{"formula": "CaNb₂In₄", "sg": "I4/mmm", "xc": "HSE06", "density of states within about 0.2 eV of the Fermi level [states/eV per atom]": 0.352, "shear modulus (Hill average) [GPa]": 57.30, "Young's modulus (Hill average) [GPa]": 142.9, "elastic constant C11 [GPa]": 140.8, "elastic constant C12 [GPa]": 84.28, "elastic constant C13 [GPa]": 49.37}
{"formula": "MnCoNi₂", "sg": "C2/m", "xc": "LDA", "density of states within about 0.2 eV of the Fermi level [states/eV per atom]": 1.554, "mean Fermi velocity [10⁵ m/s]": 2.170, "spin polarisation near the Fermi level [%]": -19.84, "largest spin moment on one atom [μB]": 0.567}
{"formula": "MoAu₂", "sg": "P6/mmm", "xc": "TPSS", "density of states within about 0.2 eV of the Fermi level [states/eV per atom]": 1.008, "mean Fermi velocity [10⁵ m/s]": 3.063, "spin polarisation near the Fermi level [%]": 32.62, "largest spin moment on one atom [μB]": 0.526}
{"formula": "Ru₂CoAl₃", "sg": "P4/mmm", "xc": "LDA (VWN)", "density of states within about 0.2 eV of the Fermi level [states/eV per atom]": 0.678}
{"formula": "Ba3Mg3In2Ga", "sg": "P-62m", "case": "+3% biaxial strain in the (11-20) plane", "xc": "r2SCAN+SOC", "density of states within about 0.2 eV of the Fermi level [states/eV per atom]": 0.845, "mean in-plane stress, positive in tension [GPa]": 1.252}
{"formula": "MgFeF6", "sg": "R-3", "case": "+2.4% biaxial strain in the (0001) plane", "xc": "r2SCAN+rVV10", "density of states within about 0.2 eV of the Fermi level [states/eV per atom]": 0.616, "spin polarisation near the Fermi level [%]": 100, "largest spin moment on one atom [μB]": 3.389, "energy relative to the unstrained cell [meV/atom]": 1.303, "mean in-plane stress, positive in tension [GPa]": 0.825}
{"formula": "LiYbCd", "sg": "P6̄m2", "xc": "SCAN", "density of states within about 0.2 eV of the Fermi level [states/eV per atom]": 0.673}
{"formula": "Co₅Cu₃", "sg": "R3̄m", "xc": "PBEsol", "density of states within about 0.2 eV of the Fermi level [states/eV per atom]": 1.092, "spin polarisation near the Fermi level [%]": -72.80, "largest spin moment on one atom [μB]": 1.590, "magnetocrystalline anisotropy (positive for an easy axis) [meV/atom]": -0.074, "magnetocrystalline anisotropy per volume (positive for an easy axis) [MJ/m³]": -1.111, "orbital moment of the most magnetic element [μB]": 0.070}
{"formula": "YInBi₂", "case": "film, in (110) orientation,, about 9 Å thick, with Sc for the outermost Y", "xc": "LDA", "remark": "doubtful", "density of states within about 0.2 eV of the Fermi level [states/eV per atom]": 0.592}
{"formula": "La₃AgAl₃Ge₂", "sg": "P6̄2m", "case": "(101̄0) slab, 6.3 Å film", "xc": "LDA", "density of states within about 0.2 eV of the Fermi level [states/eV per atom]": 0.406}
{"formula": "Co2AlGe2", "sg": "P-3m1", "case": "+2% biaxial strain in the (0001) plane, other dimensions held", "xc": "HSE06", "density of states within about 0.2 eV of the Fermi level [states/eV per atom]": 0.255, "energy relative to the unstrained cell [meV/atom]": 8.939, "mean in-plane stress, positive in tension [GPa]": 5.397}
{"formula": "MgSc₂N", "sg": "P6₃/mmc", "xc": "LAK", "density of states within about 0.2 eV of the Fermi level [states/eV per atom]": 0.902}
{"formula": "Zr₂AlO", "sg": "P6₃/mmc", "case": "on the lattice of Ti2AlO", "xc": "HSE06", "density of states within about 0.2 eV of the Fermi level [states/eV per atom]": 0.339, "shear modulus (Hill average) [GPa]": 144.6, "Young's modulus (Hill average) [GPa]": 380.6, "elastic constant C11 [GPa]": 476.2, "elastic constant C12 [GPa]": 228.4, "elastic constant C13 [GPa]": 301.9}
{"formula": "Ta₂V₃Ni", "sg": "R3̄m", "xc": "PBEsol", "density of states within about 0.2 eV of the Fermi level [states/eV per atom]": 1.122, "shear modulus (Hill average) [GPa]": 90.63, "Young's modulus (Hill average) [GPa]": 239.0, "elastic constant C11 [GPa]": 327.9, "elastic constant C12 [GPa]": 159.7, "elastic constant C13 [GPa]": 153.3}
{"formula": "PdAl₂", "sg": "Fm3̄m", "xc": "LAK", "density of states within about 0.2 eV of the Fermi level [states/eV per atom]": 0.372, "mean Fermi velocity [10⁵ m/s]": 11.07}
{"formula": "TiTa₄Mo", "sg": "C2/m", "xc": "HSE06", "density of states within about 0.2 eV of the Fermi level [states/eV per atom]": 0.912, "shear modulus (Hill average) [GPa]": 74.54, "Young's modulus (Hill average) [GPa]": 198.3, "Poisson's ratio (Hill average)": 0.330, "longitudinal speed of sound in a polycrystal [km/s]": 4.622, "transverse speed of sound in a polycrystal [km/s]": 2.328}
{"formula": "FeIr₄Al₃", "sg": "P4/mmm", "xc": "HSE06", "density of states within about 0.2 eV of the Fermi level [states/eV per atom]": 0.170, "spin polarisation near the Fermi level [%]": 28.81, "shear modulus (Hill average) [GPa]": 118.0, "Young's modulus (Hill average) [GPa]": 306.4, "elastic constant C11 [GPa]": 430.2, "elastic constant C12 [GPa]": 143.7}
{"formula": "AgSi", "sg": "Immm", "xc": "HSE06", "density of states within about 0.2 eV of the Fermi level [states/eV per atom]": 0.233, "mean Fermi velocity [10⁵ m/s]": 7.609}
{"formula": "NiPt₃Te₄", "sg": "Fmmm", "case": "+3% biaxial strain in the (001) plane", "xc": "PBEsol", "density of states within about 0.2 eV of the Fermi level [states/eV per atom]": 0.165, "energy relative to the unstrained cell [meV/atom]": 13.38, "mean in-plane stress, positive in tension [GPa]": 2.864}
{"formula": "Fe6InGe", "sg": "P4/mmm", "case": "+1.5% shear strain between [110] and [001]", "xc": "PBEsol", "density of states within about 0.2 eV of the Fermi level [states/eV per atom]": 0.538, "spin polarisation near the Fermi level [%]": -62.35, "largest spin moment on one atom [μB]": 2.400, "energy relative to the unstrained cell [meV/atom]": 1.061, "shear stress [GPa]": 1.829}
{"formula": "RuAg₂Cu₃", "sg": "P3m1", "case": "+2.4% biaxial strain in the (0001) plane, other dimensions held", "xc": "r2SCAN", "density of states within about 0.2 eV of the Fermi level [states/eV per atom]": 0.454, "spin polarisation near the Fermi level [%]": -12.85}
{"formula": "TiW₃", "sg": "Immm", "case": "(010) slab, 8.9 Å film", "xc": "HSE06", "density of states within about 0.2 eV of the Fermi level [states/eV per atom]": 0.730}
{"formula": "Ni4TiSi3", "sg": "Cmm2", "xc": "r2SCAN", "density of states within about 0.2 eV of the Fermi level [states/eV per atom]": 0.361, "shear modulus (Hill average) [GPa]": 60.00, "Young's modulus (Hill average) [GPa]": 162.3, "Poisson's ratio (Hill average)": 0.352, "longitudinal speed of sound in a polycrystal [km/s]": 6.356, "transverse speed of sound in a polycrystal [km/s]": 3.034}
{"formula": "In₂AlBSb₄", "sg": "Amm2", "xc": "mTASK", "density of states within about 0.2 eV of the Fermi level [states/eV per atom]": 0.018}
{"formula": "Ir2Pd3", "sg": "R-3m", "case": "(10-11) surface, 9.4 Å film", "xc": "LDA", "density of states within about 0.2 eV of the Fermi level [states/eV per atom]": 1.429}
{"formula": "TiCo₂Al", "sg": "P4/mmm", "xc": "LAK", "density of states within about 0.2 eV of the Fermi level [states/eV per atom]": 0.752, "mean Fermi velocity [10⁵ m/s]": 2.634}
{"formula": "HfNiBi", "sg": "F4̄3m", "xc": "HSE06", "density of states within about 0.2 eV of the Fermi level [states/eV per atom]": 0.444, "mean Fermi velocity [10⁵ m/s]": 6.451}